DFT results

Task: estimate the DFT (r2SCAN) result for SnHgCu2Se2S2 (No. 5).
Answer: average second-order on-site IFC of Cu atoms 57 N/m, average second-order on-site IFC of Hg atoms 63 N/m, average second-order on-site IFC of Sn atoms 181 N/m, average second-order on-site IFC of Se atoms 119 N/m and average second-order on-site IFC of S atoms 130 N/m

Q: What does r2SCAN+U give for clinopyroxene CoSrGe2O6?
A: The average second-order on-site IFC of Sr atoms is 126 N/m, the average second-order on-site IFC of Co atoms is 161 N/m, the average second-order on-site IFC of Ge atoms is 568 N/m and the average second-order on-site IFC of O atoms is 248 N/m.

Q: What does r2SCAN+rVV10 give for Bi2Te2S (No. 160)?
A: The average second-order on-site IFC of Bi atoms is 77 N/m, the average second-order on-site IFC of Te atoms is 76 N/m and the average second-order on-site IFC of S atoms is 59 N/m.

Task: estimate the DFT (r2SCAN) result for Hg3RbFr4F12 (No. 229).
Answer: average second-order on-site IFC of Fr atoms 25 N/m, average second-order on-site IFC of Rb atoms 75 N/m, average second-order on-site IFC of Hg atoms 211 N/m and average second-order on-site IFC of F atoms 50 N/m

Task: estimate the r2SCAN+U result for MnFe2Sb2P6O24 (No. 148).
Answer: average second-order on-site IFC of Mn atoms 71 N/m, average second-order on-site IFC of Fe atoms 270 N/m, average second-order on-site IFC of Sb atoms 653 N/m, average second-order on-site IFC of P atoms 1001 N/m and average second-order on-site IFC of O atoms 361 N/m

Q: What does r2SCAN+U give for GaInNiF6 (No. 149)?
A: The average second-order on-site IFC of Ni atoms is 237 N/m, the average second-order on-site IFC of In atoms is 23 N/m, the average second-order on-site IFC of Ga atoms is 360 N/m and the average second-order on-site IFC of F atoms is 122 N/m.

Task: estimate the DFT (r2SCAN) result for Remeika phase Sn13Co4Ca3.
Answer: average second-order on-site IFC of Ca atoms 58 N/m, average second-order on-site IFC of Co atoms 131 N/m and average second-order on-site IFC of Sn atoms 86 N/m

Q: What does DFT (r2SCAN) give for CrMg2CaN4 (No. 31)?
A: The average second-order on-site IFC of Ca atoms is 135 N/m, the average second-order on-site IFC of Mg atoms is 165 N/m, the average second-order on-site IFC of Cr atoms is 706 N/m and the average second-order on-site IFC of N atoms is 263 N/m.

Task: estimate the DFT (r2SCAN) result for Na4Al3Si3O12Cl (P-43n).
Answer: average second-order on-site IFC of Na atoms 49 N/m, average second-order on-site IFC of Al atoms 490 N/m, average second-order on-site IFC of Si atoms 776 N/m, average second-order on-site IFC of O atoms 348 N/m and average second-order on-site IFC of Cl atoms 36 N/m

Q: What does DFT (r2SCAN) give for epsilon-Al8Fe5?
A: The average second-order on-site IFC of Fe atoms is 135 N/m and the average second-order on-site IFC of Al atoms is 150 N/m.

Q: What does r2SCAN+rVV10 give for ZrMnTe3 (No. 11)?
A: The average second-order on-site IFC of Mn atoms is 56 N/m, the average second-order on-site IFC of Zr atoms is 137 N/m and the average second-order on-site IFC of Te atoms is 100 N/m.

Task: estimate the DFT (r2SCAN) result for SnCoCuS4 (No. 74).
Answer: average second-order on-site IFC of Cu atoms 63 N/m, average second-order on-site IFC of Co atoms 214 N/m, average second-order on-site IFC of Sn atoms 206 N/m and average second-order on-site IFC of S atoms 161 N/m